DFT results

Compound & Space group & Functional & Index of refraction for a-polarized light (589 nm) & Refractive index at 589 nm approximately along c* & n (λ = 589 nm, E at 4° to b) \\
\hline
triclinic K$_{4}$CoMo$_{4}$O$_{15}$ & P-1 & r²SCAN+U shifted to the HSE06 gap & 1.94 & 1.99 & 1.99 \\